Calculated properties

CuHg2GaS4 (copper mercury gallium sulfide) (I-4, No. 82)
functional: HSE06
unit cell volume (16 atoms): 354.4 Å³
volume per atom: 22.15 Å³

ordered AgSn0.5Ge0.5S2 (Ama2, No. 40)
functional: r2SCAN
unit cell volume: 734.4 Å³
number of atoms in the cell: 32

SiGe9 (I-4m2, No. 119)
functional: MACE-MPA-0 (machine-learned potential)
unit cell volume: 460.1 Å³
number of formula units Z: 2

NaPdSn2F11 (C2/m)
functional: r2SCAN
unit cell volume (30 atoms): 434.1 Å³

V5Te4 (vanadium telluride) (I4/m, No. 87)
functional: PET-OMat-S (machine-learned potential)
unit cell volume (Z = 2): 373.7 Å³
volume per atom: 20.76 Å³

YZr2Pt3 intermetallic (P4/mmm, No. 123)
functional: r2SCAN
unit cell volume (6 atoms): 118.7 Å³

Mg2Ni intermetallic (I4/mcm, No. 140)
functional: MACE-MPA-0 (machine-learned potential)
unit cell volume (12 atoms): 208.2 Å³

Cu4Ag2GaSn intermetallic (Amm2, No. 38)
functional: r2SCAN
unit cell volume (Z = 2): 236.5 Å³
volume per atom: 14.78 Å³

A15 trimolybdenum silicide
functional: PBEsol
unit cell volume (8 atoms): 114.9 Å³

Tl2IrBr5 (thallium iridium bromide) (P4/mmm, No. 123)
functional: PBEsol
unit cell volume (8 atoms): 250.9 Å³

SrHfO3 (strontium hafnate) (R-3, No. 148)
functional: HSE06
unit cell volume (hexagonal axes): 444.6 Å³
number of formula units Z: 6

Zr9S2 (I41/amd)
functional: r2SCAN
unit cell volume: 1851 Å³
number of atoms in the cell: 88